monoclinic Co₂Sc₂Ge₂C in C2/m | r2SCAN | zz component of the Sc electric-field-gradient tensor in its principal axis system -1.03 ×10²¹ V/m² | EFG asymmetry parameter η at the Sc site 0.52 | Sc quadrupolar coupling magnitude 5.48 MHz | position of the highest-frequency peak in the scandium NQR spectrum 1.14 MHz | zz component of the Co electric-field-gradient tensor in its principal axis system 2.54 ×10²¹ V/m² | EFG asymmetry parameter η at the Co site 0.39
Cd4S2SeTe in P-4m2 | PET-MAD-S 1.6 (machine-learned potential) | volume 28 Å³ per atom
Ni₆Nb₇ μ phase | r2SCAN | mean density of states in a window of roughly ±0.4 eV centred on EF 0.983 states/eV per atom
tetragonal Ag₂CaSr in P4/mmm | r2SCAN | mean ε2 over 800–2500 nm (interband only, no Drude term) 5.8